{"compound": "InAlTi4N2", "space_group": "P-6m2", "method": "PBEsol", "unit cell volume (8 atoms) [Å³]": 107.6}
{"compound": "Ti2WTaC4", "space_group": "R3m", "method": "PET-OMAD-S (machine-learned potential)", "unit cell volume (hexagonal axes) [Å³]": 245.7, "number of atoms in the cell": 24, "volume per atom [Å³]": 10.24}
{"compound": "SnIn4Se8", "space_group": "R3m", "method": "r2SCANh", "unit cell volume (hexagonal axes, 39 atoms) [Å³]": 1059, "volume per atom [Å³]": 27.15}
{"compound": "W4Ru", "space_group": "I4/mmm", "method": "PBEsol", "unit cell volume (10 atoms) [Å³]": 153.3}
{"compound": "face-centered cubic Ti", "method": "HSE06", "unit cell volume [Å³]": 69.36, "number of atoms in the cell": 4, "volume per atom [Å³]": 17.34}
{"compound": "B2 CuTi", "space_group": "Pm-3m", "method": "PBE", "unit cell volume [Å³]": 29.38, "number of formula units Z": 1, "volume per atom [Å³]": 14.69}
{"compound": "C14H16N2O5S", "space_group": "P-1", "method": "r2SCAN+rVV10", "unit cell volume (Z = 2) [Å³]": 713.6}
{"compound": "C15 LaRu2", "space_group": "Fd-3m", "method": "r2SCANh", "unit cell volume [Å³]": 459.4, "number of atoms in the cell": 24}
{"compound": "Ba20As11", "space_group": "P-1", "method": "r2SCAN+rVV10", "unit cell volume (31 atoms) [Å³]": 1300}
{"compound": "PtMg2Si", "space_group": "P63/mmc", "method": "r2SCAN", "unit cell volume [Å³]": 134.8, "number of formula units Z": 2}
{"compound": "Mn9Zn9N17", "space_group": "P3m1", "method": "r2SCAN", "unit cell volume (35 atoms) [Å³]": 352.8}
{"compound": "RhSbSe4", "space_group": "C2/m", "method": "r2SCAN+D3(BJ)", "unit cell volume (Z = 2) [Å³]": 281.9}
{"compound": "Cd2SbI", "space_group": "I-42d", "method": "SCAN+rVV10", "unit cell volume [Å³]": 588.1, "number of formula units Z": 4}
{"compound": "Y2ScLaO6", "space_group": "R3", "method": "LDA", "unit cell volume (hexagonal axes) [Å³]": 414.6, "number of formula units Z": 3}
{"compound": "V2TaB6", "space_group": "R-3m", "method": "PET-OMAD-S (machine-learned potential)", "unit cell volume (hexagonal axes) [Å³]": 221.3, "number of formula units Z": 3}
{"compound": "Sc5Y3N8", "space_group": "P4mm", "method": "PBEsol", "unit cell volume (Z = 1) [Å³]": 199.0}